Simulation summary

## Mo2Si3C5 (Imm2), (010) surface, 7.6 Å film
PBEsol+DMFT results
Sommerfeld coefficient γ: 8.21 mJ/(mol K²)

## Pr₅Si₄ (P4₁2₁2)
r2SCAN, harmonic, at constant volume results
harmonic phonon specific heat Cph at 298 K using the r2SCAN functional: 212.4 J/(mol K)

## dizirconium silicide (Zr2Si) (P6̄2m)
r2SCAN results
energy above the convex hull: 56 meV/atom
E_coh per atom: 6.12 eV/atom
electronic DOS g(EF): 0.56 per eV per atom
unrenormalised electronic heat capacity coefficient: 3.93 mJ/(mol K²)
ρ: 5.88 g/cm^3
expt.: Zr2Si (Al2Cu type, I4/mcm): density = 6.04 g/cm³

## amorphous SiO₂-GeO₂ (molar ratio 64:36)
r2SCAN+rVV10 results
remark: a learned potential made the glass
phonon entropy Sph (T = 300 K): 1.90 k_B per atom
vibrational zero-point energy: 95.8 meV/atom

## Sr5PtAg (P21/m)
r2SCAN results
energy above the convex hull: 59 meV/atom
E_coh per atom: 2.86 eV/atom
electronic DOS g(EF): 0.71 per eV per atom
unrenormalised electronic heat capacity coefficient: 11.76 mJ/(mol K²)
ρ: 4.39 g/cm^3
formation energy E_f calculated with spin–orbit coupling (SOC): -0.340 eV/atom

## AsN₂PV₄ (P6̄m2)
PBEsol+DMFT results
Sommerfeld coefficient γ: 17.656 mJ/(mol K²)

## NbSiO4 (I41/amd)
harmonic phonons (r2SCAN, with PBEsol+U's Born charges) results
upper bound over lower bound of the lowest forbidden phonon frequency range (DFT-r2SCAN, 1 if there is none): 1.02
r2SCAN ZPE: 89.8 meV/atom
S_vib(298 K, r2SCAN): 85.2 J/(mol K)
harmonic phonon specific heat Cph at 298 K using the r2SCAN functional: 98.4 J/(mol K)

## MoSc₂W (P4mm)
PBEsol+DMFT results
Sommerfeld coefficient γ: 6.408 mJ/(mol K²)

## Cl₆Rb₃Zn (Cmc2₁)
r2SCAN+rVV10 results
energy above the convex hull: 97 meV/atom
E_coh per atom: 2.99 eV/atom
electronic DOS g(EF): 0.06 per eV per atom
unrenormalised electronic heat capacity coefficient: 1.3 mJ/(mol K²)
ρ: 2.65 g/cm^3

## HfIn₂Zr (P4/mmm)
r2SCAN results
energy above the convex hull: 4 meV/atom
E_coh per atom: 4.56 eV/atom
electronic DOS g(EF): 0.57 per eV per atom
unrenormalised electronic heat capacity coefficient: 5.32 mJ/(mol K²)
ρ: 9.58 g/cm^3
formation energy E_f calculated with spin–orbit coupling (SOC): -0.349 eV/atom

## haydeeite (Cl₂Cu₃H₆MgO₆)
r2SCAN+rVV10 results
vibrational entropy S_vib at T = 50 K: 22 J/(mol K)
vibrational entropy S_vib at T = 100 K: 79 J/(mol K)
vibrational entropy S_vib at T = 200 K: 193 J/(mol K)
vibrational entropy S_vib at T = 298 K: 290 J/(mol K)
vibrational entropy S_vib at T = 600 K: 515 J/(mol K)
vibrational entropy S_vib at T = 1000 K: 706 J/(mol K)

## HfFe6Ge6 (P6/mmm)
r2SCAN results
energy above the convex hull: 0.0 meV/atom
E_coh per atom: 4.61 eV/atom
electronic DOS g(EF): 0.22 per eV per atom
unrenormalised electronic heat capacity coefficient: 6.9 mJ/(mol K²)
ρ: 8.78 g/cm^3
formation energy E_f calculated with spin–orbit coupling (SOC): -0.173 eV/atom

## Te3Se (Cmmm)
r2SCAN+rVV10 results
energy above the convex hull: 107 meV/atom
E_coh per atom: 2.46 eV/atom
electronic DOS g(EF): 0.57 per eV per atom
unrenormalised electronic heat capacity coefficient: 5.40 mJ/(mol K²)
ρ: 6.55 g/cm^3
formation energy E_f calculated with spin–orbit coupling (SOC): 0.089 eV/atom

## SrMg4Ni (Pmma)
r2SCAN results
energy above the convex hull: 44 meV/atom
E_coh per atom: 2.29 eV/atom
electronic DOS g(EF): 0.58 per eV per atom
unrenormalised electronic heat capacity coefficient: 8.22 mJ/(mol K²)
ρ: 2.81 g/cm^3

## Au₂NiZn₃ (P4/mmm)
r2SCAN results
energy above the convex hull: 23 meV/atom
E_coh per atom: 2.87 eV/atom
electronic DOS g(EF): 0.32 per eV per atom
unrenormalised electronic heat capacity coefficient: 4.56 mJ/(mol K²)
ρ: 12.58 g/cm^3
formation energy E_f calculated with spin–orbit coupling (SOC): -0.223 eV/atom

## Ga₄Ir₂ScZr (Amm2)
r2SCAN results
energy above the convex hull: 30 meV/atom
E_coh per atom: 5.19 eV/atom
electronic DOS g(EF): 0.53 per eV per atom
unrenormalised electronic heat capacity coefficient: 10.00 mJ/(mol K²)
ρ: 9.97 g/cm^3
formation energy E_f calculated with spin–orbit coupling (SOC): -0.773 eV/atom

## Nb₄NiRh₄ (I4/mmm)
r2SCAN results
energy above the convex hull: 53 meV/atom
E_coh per atom: 6.18 eV/atom
electronic DOS g(EF): 0.99 per eV per atom
unrenormalised electronic heat capacity coefficient: 21.06 mJ/(mol K²)
ρ: 10.24 g/cm^3

## SrHfN2 (P4/nmm)
r2SCAN results
Cv (T = 50 K): 20.4 J/(mol K)
Cv (T = 100 K): 44.4 J/(mol K)
Cv (T = 200 K): 68.4 J/(mol K)
Cv (T = 298 K): 80.8 J/(mol K)
Cv (T = 600 K): 93.6 J/(mol K)
Cv (T = 1000 K): 97.6 J/(mol K)

## CuSn with Ni on 4 of 10 Cu sites
r2SCAN results
reaction volume change ΔV/V0 (elements → compound): -7.54 %
energy of formation ΔEf: -0.150 eV/atom
ΔE vs. competing phases: -0.0097 eV/atom

## O₄PdPtRb₂ (Amm2), -2.4% biaxial strain parallel to (100)
PBEsol+DMFT results
Sommerfeld coefficient γ: 29.312 mJ/(mol K²)

## BiCaF₂Sr (I4mm)
r2SCAN results
energy above the convex hull: 13 meV/atom
E_coh per atom: 4.52 eV/atom
electronic DOS g(EF): 0.13 per eV per atom
unrenormalised electronic heat capacity coefficient: 1.55 mJ/(mol K²)
ρ: 5.66 g/cm^3
formation energy E_f calculated with spin–orbit coupling (SOC): -2.944 eV/atom

## N₂Zr₃ (Immm)
r2SCAN results
Cv (T = 50 K): 14.5 J/(mol K)
Cv (T = 100 K): 46.0 J/(mol K)
Cv (T = 200 K): 84.0 J/(mol K)
Cv (T = 298 K): 102.0 J/(mol K)
Cv (T = 600 K): 118.0 J/(mol K)
Cv (T = 1000 K): 122.5 J/(mol K)

## CaO₄Ti₂ (Cmcm)
PBEsol+DMFT results
Sommerfeld coefficient γ: 10.549 mJ/(mol K²)

## YScMg3 (P-1)
r2SCAN results
energy above the convex hull: 80 meV/atom
E_coh per atom: 2.66 eV/atom
electronic DOS g(EF): 0.79 per eV per atom
unrenormalised electronic heat capacity coefficient: 9.35 mJ/(mol K²)
ρ: 2.75 g/cm^3

## CoHf₄Si (P4/mcc)
r2SCAN results
energy above the convex hull: 83 meV/atom
E_coh per atom: 6.26 eV/atom
electronic DOS g(EF): 0.97 per eV per atom
unrenormalised electronic heat capacity coefficient: 13.80 mJ/(mol K²)
ρ: 12.16 g/cm^3
formation energy E_f calculated with spin–orbit coupling (SOC): -0.456 eV/atom

## P₂Pd₂Y (I4/mmm)
r2SCAN results
energy above the convex hull: 46 meV/atom
E_coh per atom: 4.84 eV/atom
electronic DOS g(EF): 0.24 per eV per atom
unrenormalised electronic heat capacity coefficient: 2.80 mJ/(mol K²)
ρ: 7.34 g/cm^3

## BeRu₃Ti₄ (Im3̄m)
PET-OMAD-S (machine-learned potential) results
average linear thermal expansion coefficient at room temperature: 8.488 ×10⁻⁶ K⁻¹
Grüneisen parameter at room temperature: 1.725
heat capacity Cp at room temperature: 181.52 J/(mol K)
298.15 K entropy: 207.52 J/(mol K)

## amorphous As₄₅Se₃₅Ge₂₀
r2SCAN+rVV10 results
remark: a learned potential made the glass
phonon entropy Sph (T = 300 K): 4.67 k_B per atom
vibrational zero-point energy: 28.3 meV/atom

## Co₂Ni₃Ru₂ (R3m)
PBEsol+DMFT results
Sommerfeld coefficient γ: 86.10 mJ/(mol K²)

## Ni3AuSn2Bi (P1)
PBEsol+DMFT results
Sommerfeld coefficient γ: 10.059 mJ/(mol K²)

## ZnMnSi2O6 (C2/c)
r2SCAN+U results
vibrational entropy S_vib at T = 50 K: 10 J/(mol K)
vibrational entropy S_vib at T = 100 K: 40 J/(mol K)
vibrational entropy S_vib at T = 200 K: 108 J/(mol K)
vibrational entropy S_vib at T = 298 K: 167 J/(mol K)
vibrational entropy S_vib at T = 600 K: 305 J/(mol K)
vibrational entropy S_vib at T = 1000 K: 422 J/(mol K)

## C₂N₃Ti₄W (R3m)
PBEsol+DMFT results
Sommerfeld coefficient γ: 9.96 mJ/(mol K²)